DFT results

[r2SCAN] monoclinic NH4AlBP2O8(OH) (#14): bulk/shear modulus ratio = 1.44, speed of sound (longitudinal) = 6.53 km/s, speed of sound (transverse waves) = 3.92 km/s, average acoustic velocity = 4.34 km/s, Debye temperature TD = 613 K, minimum phonon thermal conductivity = 1.8 W m⁻¹ K⁻¹